First-principles data

## Li₂Ni₃I₂O₁₂ (space group R-3, #148)
r²SCAN results
calculated density: 5.70 g/cm^3
energy relative to the most stable decomposition products: 123 meV/atom
atomization energy per atom: 3.66 eV atom⁻¹
density of states at the Fermi level: 0.22 per eV per atom

## rubidium calcium indium iodide (RbCa₂InI₆) (space group Pmn2₁, #31)
r2SCAN+rVV10 results
V/N: 40.6 Å3/atom

## silver niobium sulfide (AgNbS₂) (space group P6₃/mmc, #194)
r2SCAN+rVV10 results
conduction-band density of states effective mass: 1.71 m₀
smallest principal value of the conduction-band effective mass tensor: 0.28 m₀
m*_e along the heaviest axis: 0.58 m₀
splitting between the lowest and next conduction bands at the conduction band minimum: 1.13 eV
valence-band DOS effective mass: 2.08 m₀
lowest hole effective mass in any crystal direction: 0.79 m₀

## ThNi3Ir2 (space group Cmmm)
r²SCAN results
V/N: 15.2 Å3/atom

## thorium manganese copper germanide (ThMnCuGe₂) (space group P4₂/mmc, #131), double counting: fixed, kelvin: 600
PBEsol+DMFT at 600 K with a fixed double counting results
magnetic-ion PDOS normalized to the total DOS at the poorer DMFT gap edge (0 when the gap is absent or determined by a wide band): 0.0 %

## TiTaCo₆ intermetallic (space group P-6m2, #187)
EAM (force field) results
remark: without LO-TO splitting
maximum zone-center phonon frequency (no LO-TO splitting): 330 cm^-1

## niobium manganese boride (NbMn₂B₄) (space group Immm, #71)
r²SCAN results
max. atomic moment: 2.37 μB
μ_0M_s: 0.88 T
spin polarization ratio at the Fermi energy (absolute value): 26 %
energy change from FM to the most stable non-FM ordering: 62 meV per magnetic atom

## RbAlGe3O8 (space group P-1)
r2SCAN+rVV10 results
modulus of rigidity (G): 46 GPa
Young modulus: 122 GPa